Calculations on RuOs2B2 (I4/mmm) with r²SCAN yield a magnetic moment of 0.00 μB/formula unit.
Calculations on Ni<sub>3</sub>Ga<sub>2</sub>Al<sub>2</sub> (I4/mmm, tetragonal) with r²SCAN yield a magnetic moment of 0.00 μB/formula unit.
Calculations on CoCuP (P4/nmm) with r²SCAN yield a magnetic moment of 0.42 μB/formula unit.
With PBE+U, we obtain for Ca<sub>2</sub>InNiO<sub>5</sub> (Ima2, orthorhombic) (remark: another spin order may be lower) a magnetic moment of 1.00 μB/formula unit.
Calculations on ZrFe<sub>3</sub>Co<sub>8</sub>Al<sub>4</sub> (I4/mmm, tetragonal) with r²SCAN yield a magnetic moment of 16.0 μB/formula unit.
Calculations on Ga<sub>2</sub>Ge<sub>2</sub>O<sub>7</sub> (C2/c, monoclinic) with HSE yield a magnetic moment of 0.00 μB/formula unit.
Calculations on La3MgAlS7 (P63) with HSE yield a magnetic moment of 0.00 μB/formula unit.
Calculations on Ag4Sn (P21/m) with r2SCAN+rVV10 yield a magnetic moment of 0.00 μB/formula unit.
Calculations on Mg<sub>16</sub>In<sub>7</sub>AlP<sub>8</sub>N<sub>32</sub> (Cm, monoclinic) with r2SCANh yield a magnetic moment of 0.00 μB/formula unit.
With r2SCAN+rVV10, we obtain for Rb<sub>3</sub>BaCe<sub>2</sub>S<sub>6</sub> (C2/m, monoclinic) a magnetic moment of 0.00 μB/formula unit.
With HSE, we obtain for KRa<sub>2</sub>Nb<sub>3</sub>O<sub>10</sub> (Cmcm, orthorhombic) a magnetic moment of 0.00 μB/formula unit.
With r2SCAN+rVV10, we obtain for ZnSb2O4 (P42/mbc) a magnetic moment of 0.00 μB/formula unit.
With r²SCAN, we obtain for Ga<sub>4</sub>Nb<sub>3</sub>O<sub>14</sub> (P-1, triclinic) (remark: the magnetic order is undecided) a magnetic moment of 1.00 μB/formula unit.
With r²SCAN, we obtain for CsCo<sub>2</sub>ClF<sub>5</sub> (Ima2, orthorhombic) a magnetic moment of 0.2 μB/formula unit.
With r²SCAN, we obtain for CoOsAl<sub>2</sub> (Fm-3m, cubic) a magnetic moment of 0.00 μB/formula unit.
Calculations on MgB<sub>12</sub>H<sub>9</sub> (P1, triclinic) with r²SCAN yield a magnetic moment of 0.00 μB/formula unit.